Computed values

* Pd2Au3Bi4 (C2/m): r2SCAN Fermi-level DOS projected onto Pd 4d orbitals (per eV per Pd atom) 0.23, Fermi-level DOS projected onto Au 5d orbitals (per eV per Au atom) 0.095, Fermi-level DOS projected onto Bi 6s orbitals (per eV per Bi atom) 0.032, Fermi-level DOS projected onto Bi 6p orbitals (per eV per Bi atom) 0.52